Calculated properties

Y3Ag4Sn2Si2 (space group Immm); r²SCAN; imaginary part of the interband dielectric function at 0.5 eV: 32; imaginary part of the interband dielectric function at 0.75 eV: 21; imaginary part of the interband dielectric function at 1 eV: 16; imaginary part of the interband dielectric function at 1.25 eV: 19; imaginary part of the interband dielectric function at 1.5 eV: 23; imaginary part of the interband dielectric function at 2 eV: 19
Si5C3 (space group P-4m2, #115); GGA-PBEsol (remark: doubtful); DOS within ~0.2 eV of EF: 0.294 states/eV per atom
ordered Mg0.75Cd0.25O (space group P-6m2, #187); BEEF-vdW; bulk modulus K: 113 GPa
CaLa2P (space group R-3m, #166); PET-OMat-S (machine-learned potential); elastic stiffness c44: 8.24 GPa; Poisson's ratio (Voigt–Reuss–Hill average): 0.277; longitudinal wave velocity of the polycrystalline aggregate: 3.151 km/s; polycrystalline transverse sound velocity: 1.750 km/s; ΘD (elastic): 174.4 K
HfZr5N6 (space group P4/mmm, #123); GGA-PBEsol; intrinsic resistivity at 300 K: 12.0 micro-ohm cm
bulk 2H-WSe2, Li hopping between interstitial positions, q = +1; RPA+ on HSE06's orbitals (remark: this method missed its lab check); migration barrier in the (0 0 1) plane: 0.53 eV
Ta2PdS6 (space group C2/m), Ir substituting for Ta, 1 in 6; r2SCAN+D3(BJ)+SOC (remark: doubtful: the average over energy may be far from the value at the Fermi level itself, and can even change the other way); DOS within ~0.4 eV of EF: 0.113 states/eV per atom
NiCu4Au5 (space group P4/mmm, #123); r²SCAN; enthalpy of formation: -0.02 eV/atom
La4PdAl (space group P21/m, #11); r²SCAN; ρ: 6.46 g/cc
Cs2NaIrH6 (space group P-3m1, #164); r²SCAN; energy above the convex hull: 0.0 meV per atom; cohesive energy: 2.82 eV/atom; ρ: 4.15 g/cc; energy of formation including the spin-orbit interaction: -0.461 eV/atom
La4Pd3Ge (space group Pmm2, #25); r²SCAN; electron occupation of the 4s subshell per germanium atom: 1.4; centre of gravity of the occupied Ge 4s states with respect to the Fermi energy: -8.15 eV; electron occupation of the 4p subshell per germanium atom: 2.9; centre of gravity of the occupied Ge 4p states with respect to the Fermi energy: -1.85 eV
C12H10MnN2O6 (space group C2/c, #15); HSE; theoretical smallest direct gap: 2.87 eV
amorphous Hf0.53Zr0.47O1.634N0.244; r2SCAN+rVV10 (remark: a learned potential made the glass; this method failed its lab check; its conductivities tend to be low); vibrational thermal conductivity at 600 K in the Allen–Feldman model: 1.06 W/m·K
Cu2AuAl (space group I4/mmm); r²SCAN; 450 nm reflectance: 56 %; 550 nm reflectance: 58 %; 633 nm reflectance: 72 %; 650 nm reflectance: 73 %
amorphous Sb36Ge28Se36; r2SCAN+rVV10 (remark: a learned potential made the glass); mass density: 5.30 g/cc
Sr2SH2 (space group I4/mmm); r²SCAN; enthalpy of formation: -1.31 eV/atom